Calculated properties

Within r2SCAN, trigonal Cd₂MgO₃ (space group P3̄m1) is found to have a vibrational Helmholtz free energy at 50 K of 51 meV atom⁻¹, a vibrational Helmholtz free energy at 100 K of 49 meV atom⁻¹, a vibrational Helmholtz free energy at 200 K of 37 meV atom⁻¹, a vibrational Helmholtz free energy at 298 K of 17 meV atom⁻¹, a vibrational Helmholtz free energy at 600 K of -83 meV atom⁻¹ and a vibrational Helmholtz free energy at 1000 K of -274 meV atom⁻¹.
Within r2SCAN, trigonal Hf₆ON₂ (21̄1̄2) (space group P3̄1m) is found to have a surface energy σ of 2.37 J m-2.
Within r2SCAN, YRu (space group R-3m) is found to have an atomic volume of 20.3 A^3/atom.
Within r2SCAN, from the Fermi surface, rhombohedral Zr₂AsTe (space group R3m) is found to have an average unscreened plasma frequency of 4.39 eV.
Within HSE06, In2AlGaSe4 (space group P1) (-0.8% biaxial strain in the (001) plane) is found to have a theoretical minimum direct band gap of 1.290 eV.
monoclinic K₆U₅O₂₃As₂ (space group P2₁/c) was studied in r2SCAN + SOC, where its valence-band spin-splitting energy equals 0.00 meV, its valence-band spin-splitting constant equals 0.00 eV Å, its energy separation of the spin-split conduction bands equals 0.00 meV and its SOC-induced spin-splitting parameter α (conduction band) equals 0.00 eV Å.
Within r2SCAN+rVV10, Cs3As2Br9 (space group P-3m1) is found to have an atomic volume of 33.7 A^3/atom.
Within r2SCAN, trigonal In₃Ba₉N₂ (space group P3̄m1) is found to have a Ba 5d partial density of states at the Fermi level per eV per Ba atom of 0.59, an In 5s partial density of states at the Fermi level per eV per In atom of 0.016, an In 5p partial density of states at the Fermi level per eV per In atom of 1.15 and a N 2p partial density of states at the Fermi level per eV per N atom of 0.24.
monoclinic LiH₃Se₂O₆ (space group Pc) was studied in r2SCAN, where its spontaneous polarisation equals 20.0 μC/cm², its upper bound on the polarization switching barrier equals 21.1 meV atom⁻¹, its upper bound on the polar well depth equals 6.3 meV atom⁻¹, its upper bound on the ideal switching field equals 61.1 MV/cm and its E_nonpolar − E_polar equals 6.3 meV atom⁻¹. Experiment gives it a spontaneous polarisation of 15 μC/cm² (saturation value, along polar axis).
Within r2SCAN, tetragonal AgMnBaP (space group P4/nmm) is found to have an absolute value of the nuclear quadrupole coupling constant of manganese of 13.0 MHz, a highest zero-field quadrupole resonance frequency of the Mn nuclei of 3.91 MHz, an electric field gradient V_zz at Ag of 14.2 ×10²¹ V/m², a quadrupole asymmetry parameter for silver of 0.00, an electric field gradient V_zz at P of -0.44 ×10²¹ V/m² and a quadrupole asymmetry parameter for phosphorus of 0.00.
Within HSE06 + SOC, Zn₀.₉₃₇₅Mg₀.₀₆₂₅O/Mg₀.₂₅Cd₀.₁₂₅Zn₀.₆₂₅O on a (0001) ZnO substrate (remark: this method failed a lab check: barrier for holes) is found to have a valence band offset (first layer relative to the second layer) of 0.158 eV.
Within r2SCAN, tetragonal InPtNi₂ (space group I4/mmm) is found to have an imaginary part of the interband dielectric function at 0.5 eV of 67, an imaginary part of the interband dielectric function at 0.75 eV of 70, an imaginary part of the interband dielectric function at 1 eV of 42, an imaginary part of the interband dielectric function at 1.25 eV of 35, an imaginary part of the interband dielectric function at 1.5 eV of 31 and an imaginary part of the interband dielectric function at 2 eV of 17.
rhombohedral Al₅GeP₄ (space group R3m) was studied in r2SCAN, where its atomic volume equals 21.1 A^3/atom.
Within AM05, Mg2Zn3Al (space group R-3m) (-1.6% biaxial strain in the (0001) plane) is found to have a D(E) averaged from about 0.2 eV below to about 0.2 eV above E_F of 0.329 states/eV per atom.
Within r2SCAN, rhombohedral GaFe₈ (123̄2) (space group R3̄) is found to have a surface energy σ of 2.38 J m-2.
Within r2SCAN+U, cubic Mo₂MgO₄ (space group Fd3̄m) is found to have a crystal density of 5.49 g cm⁻³ and a decomposition energy ΔE_d (compound minus competing phases) of -4 meV atom⁻¹.
N-type conduction in vacancy-ordered double perovskite PdCs₂I₆ was studied in r2SCAN + SOC (remark: The undoped crystal's own electrons and holes change the coefficient by 10 μV/K or more up to 10¹⁹ per cm³ at 300 K, up to 10²⁰ at 600 K and up to 10²⁰ at 900 K, and the second set's often at heavier doping and lower temperature too. Those values hang on the gap, and on giving electrons and holes the same relaxation time. r2SCAN usually makes a gap too narrow. HSE06 gives these bands a gap of 0.40 eV), where its (PF/τ)_max (300 K) equals 7.3 ×10¹⁰ W/(m K² s), its (PF/τ)_max (600 K) equals 16 ×10¹⁰ W/(m K² s) and its (PF/τ)_max (900 K) equals 19 ×10¹⁰ W/(m K² s).
Within HSE06 + SOC, electrons in Ba2LaBiO6 (space group C2/m) is found to have a (PF/τ)_max (300 K) of 5.8 ×10¹⁰ W/(m K² s), a (PF/τ)_max (600 K) of 19 ×10¹⁰ W/(m K² s) and a (PF/τ)_max (900 K) of 34 ×10¹⁰ W/(m K² s).
MgAs2 (space group I4122) was studied in r2SCAN, where its atomic volume equals 24.2 A^3/atom.
triclinic MgMn₂P₂O₈F₂ (space group P1) was studied in r2SCAN+U shifted to the HSE06 gap, where its principal refractive index at 589 nm (34° from b) equals 1.72, its refractive index at 589 nm at 18° to the c axis equals 1.79 and its refractive index for 589 nm light polarised at an angle of 21° to the a-axis equals 1.86.
Cs2NpBr4Cl2 (space group C2/m) was studied in r2SCAN+rVV10, where its Np-projected spin moment magnitude from a calculation with spin-orbit coupling equals 2.73 μ_B.
Within r2SCAN, LuSc3(BO3)4 (space group P-1) is found to have a conduction-band effective mass at 17° from [110] of 1.7 m_0, a conduction-band effective mass at 16° from [11̄1] of 2.0 m_0 and a conduction-band effective mass at 17° from [11̄1̄] of 2.1 m_0.
tetragonal RuNb₆Ta (space group I4/mmm) was studied in r2SCAN, where its CIE 1976 lightness equals 84, its a* coordinate in CIELAB color space equals -1, its CIELAB b* equals 3 and its C* equals 4.
Within r2SCAN, monoclinic Zn₂Pd₂Zr₂Mg (space group C2/m) is found to have a hyperbolic spectral bandwidth Δ(ħω) of 0.00 eV and an interband ε_2 averaged over 800–2500 nm of 39.
monoclinic Pu₂Cl₅ (space group C2/c) was studied in r2SCAN+U, where its mean Bader atomic volume of plutonium equals 21.3 Å3 and its mean Bader atomic volume of chlorine equals 28.0 Å3.
Within r2SCAN+rVV10, Tl3Y3PaS8 (space group R-3m) is found to have a Tl 6s orbital occupancy per atom of 1.9, a normalized first moment of the occupied Tl 6s projected density of states about the VBM of -5.53 eV, a Tl 6p orbital occupancy per atom of 0.9, an Y 4d orbital occupancy per atom of 1.7, a Pa 6d orbital occupancy per atom of 2.4 and a Pa 5f orbital occupancy per atom of 1.8.
Within r2SCAN with HSE06 band edges, substitutional F on the O site (F(O)) in monoclinic CaO₂ (space group C2/c) (host decomposition products as atomic reservoirs) is found to have a formation energy E_f of the defect with charge +1 for a Fermi level at the top of the valence band of 0.60 eV, a formation energy E_f of the defect with charge 0 for a Fermi level at the top of the valence band of 0.86 eV and a formation energy E_f of the defect with charge -1 for a Fermi level at the top of the valence band of 2.80 eV.
Within SevenNet-l3i5 (machine-learned potential), cubic HgPb₃Te₄ (space group P4̄3m) (remark: without LO-TO splitting) is found to have a highest-frequency Γ mode without LO–TO splitting of 103 cm⁻¹.
Within r2SCAN+rVV10, monoclinic BiIn₃Se (space group P2₁/m) is found to have an imaginary part of the interband dielectric function at 0.5 eV of 9.9, an imaginary part of the interband dielectric function at 0.75 eV of 12, an imaginary part of the interband dielectric function at 1 eV of 23, an imaginary part of the interband dielectric function at 1.25 eV of 22, an imaginary part of the interband dielectric function at 1.5 eV of 24 and an imaginary part of the interband dielectric function at 2 eV of 26.
Hole transport in orthorhombic PtAgAsS₂ (space group Cmc2₁) was studied in r2SCAN + SOC (remark: The undoped crystal's own electrons and holes change the coefficient by 10 μV/K or more up to 10¹⁸ per cm³ at 300 K, up to 10¹⁹ at 600 K and up to 10²⁰ at 900 K, and the second set's often at heavier doping and lower temperature too. Those values, of which some even have their sign reversed, hang on the gap, and on giving electrons and holes the same relaxation time. r2SCAN usually makes a gap too narrow. HSE06 gives these bands a gap of 0.69 eV), where its absolute Seebeck coefficient S(T = 900 K) at doping level N = 1e+18 cm⁻³ equals -94 μV/K, its absolute Seebeck coefficient S(T = 900 K) at doping level N = 1e+19 cm⁻³ equals -55 μV/K, its absolute Seebeck coefficient S(T = 900 K) at doping level N = 1e+20 cm⁻³ equals 157 μV/K and its absolute Seebeck coefficient S(T = 900 K) at doping level N = 1e+21 cm⁻³ equals 116 μV/K.
tetragonal Cu₂USi₂ (100) (space group I4/mmm) (thickness t = 5.8 Å) was studied in PBEsol, where its total magnetic moment per atom equals 0.50 μB per atom.
Within r2SCAN, trigonal Ba₃P₂O₂Se₆ (space group P3̄m1) (biaxially strained by -0.75% in the (0001) plane) is found to have an atomic volume of 27.8 A^3/atom.